{"formula": "ScPO₄", "sg": "P6₃mc", "xc": "r2SCAN", "field gradient Vzz (Sc) [×10²¹ V/m²]": 0.157, "field gradient's asymmetry (Sc)": 0.00, "quadrupole coupling size (Sc) [MHz]": 0.835, "highest NQR line (Sc) [MHz]": 0.179, "field gradient Vzz (P) [×10²¹ V/m²]": 0.00}
{"formula": "AlBN₂", "sg": "R3m", "case": "at 3 GPa", "xc": "r2SCAN", "lowest optical phonon at the zone centre (negative if imaginary) [cm⁻¹]": 317.3, "mean lattice thermal conductivity at 300 K [W/(m K)]": 29.23, "lattice thermal conductivity across the c axis at 300 K [W/(m K)]": 23.62, "mean lattice thermal conductivity at 300 K with a single isotope of each element [W/(m K)]": 29.58}
{"formula": "Ni2Ga3 on Si(001)", "xc": "r2SCAN", "interface energy [J/m²]": 0.88}
{"formula": "Nb₂W", "case": "slab cut parallel to the (001) plane, about 10 Å thick", "xc": "LDA", "density of states within about 0.2 eV of the Fermi level [states/eV per atom]": 1.324}
{"formula": "CuBi", "sg": "Pmma", "xc": "r²SCAN+rVV10", "absorption of a small sphere in water (400 to 700 nm) [μm²/μm³]": 12, "absorption of a small sphere in water (700 to 1350 nm) [μm²/μm³]": 3.8}
{"formula": "alpha-LaS2", "sg": "P21/c", "case": "(100) surface", "xc": "r²SCAN+rVV10", "surface energy [J/m²]": 0.7}
{"formula": "Ti₄OTe₉I₄", "sg": "C2/c", "xc": "r²SCAN+rVV10", "nearest neighbours (Ti–O) [Å]": 2.05, "nearest neighbours (Te–Te) [Å]": 2.72, "nearest neighbours (Ti–I) [Å]": 2.73, "nearest neighbours (Ti–Te) [Å]": 2.77}
{"formula": "Ba12Zn6Al", "sg": "Im-3", "xc": "r2SCAN", "log moment slope with log volume": 1.01, "hydrostatic bulk modulus [GPa]": 14.0}
{"formula": "CaGa₂Sb₂O₇(011̄2) surface", "sg": "R32", "xc": "r2SCAN", "remark": "perhaps lowered by a distortion", "surface energy [J/m²]": 0.7}
{"formula": "AuGaTeSe", "sg": "I2₁2₁2₁", "xc": "r²SCANh", "remark": "doubtful: it includes the strain energy of another functional's geometry", "energy of mixing from AuGaTe2 and AuGaSe2 in the I-42d structure [meV/atom]": 15.87}
{"formula": "TlHgCoCl5", "sg": "C2/c", "xc": "r²SCAN+U+rVV10 shifted to the HSE06 gap", "onset of direct absorption at 1 per μm [eV]": 3.23, "calculated onset above band gap [eV]": 0.19, "onset of direct absorption at 10 per μm [eV]": 3.97, "direct absorption at 589 nm [per μm]": 0.00, "efficiency of an ideal solar cell 0.5 μm thick by direct absorption [%]": 3.0}
{"formula": "tetragonal SrSnO3", "sg": "I4/mcm", "case": "Sr vacancy, in the growth that favours it most", "xc": "r²SCAN with HSE06 band edges", "formation energy with Fermi level in mid gap [eV]": 2.81}